MgHg$_2$ZnS$_4$ (space group Pmn2$_1$) | an estimate of the branch point (r²SCAN) | height of the branch point above the valence-band top: 1.26 eV